At the ensemble Monte Carlo (on r2SCAN's valleys corrected by HSE06) level, monoclinic Mg2Sn2As3P in C2, #5 shows an electron drift velocity reduction from E_peak to 2E_peak of 32 %, a peak electron drift velocity of 1.86 10⁷ cm/s, a field required for 90% of maximum electron velocity of 9.1 kV/cm, an electron mobility parallel to the electric field (Monte Carlo) of 2800 cm²/Vs, an electric field at peak electron drift velocity of 13 kV/cm and an average carrier energy for electrons under a 100 kV/cm applied field of 0.548 eV.